{"formula": "Ta2AgPd3", "sg": "Pm, #6", "xc": "r²SCAN", "density of states within about 0.4 eV of the Fermi level [states/eV per atom]": 0.626, "shear modulus (Hill average) [GPa]": 69.31, "Young's modulus (Hill average) [GPa]": 186.9, "highest zone-centre vibration of the computed cell [cm⁻¹]": 199.7, "Poisson's ratio (Hill average)": 0.348, "longitudinal speed of sound in a polycrystal [km/s]": 4.662}
{"formula": "antiperovskite La3InN", "sg": "Pm-3m, #221", "case": "+1.5% biaxial strain parallel to (001)", "xc": "PET-OMat-S (machine-learned potential)", "remark": "without LO-TO splitting", "top optical phonon [cm-1]": 299}
{"formula": "CaCd2As2", "sg": "P-3m1, #164", "xc": "r²SCAN", "static permittivity": 21.7}
{"formula": "CaFeF6", "sg": "P-1", "xc": "r2SCAN+U", "energy above hull [meV/atom]": 30, "density [g/cm³]": 3.16}
{"formula": "La2Am", "sg": "R-3m", "xc": "r²SCAN", "permittivity at 633 nm (ε1)": -8.3, "permittivity at 633 nm (ε2)": 24}
{"formula": "NiFeS4", "sg": "P2_1/c, #14", "case": "evaluated at temperature T = 300 K", "xc": "r²SCAN", "frequency below which heat is carried (50%) [cm-1]": 111, "frequency below which heat is carried (90%) [cm-1]": 255}
{"formula": "Ca3(BO3)As", "sg": "P63/mmc", "case": "at 300 K", "xc": "r²SCAN", "lattice thermal conductivity [W/(m K)]": 3.2, "isotopically pure lattice thermal conductivity [W/(m K)]": 3.2, "lattice thermal conductivity in 100 nm grains [W/(m K)]": 2.5, "lattice thermal diffusivity [mm²/s]": 1.7, "isochoric heat capacity [MJ/(m³ K)]": 1.88, "heat capacity weighted anharmonic linewidth percent of frequency": 2.6}
{"formula": "tetragonal AgAlTe2(110) with a tetragonal Sr4As2O(101) overlayer", "xc": "r2SCAN+rVV10", "work of separation [J/m²]": 0.797, "shortest distance across [Å]": 2.40, "interface dipole [eV]": -1.93}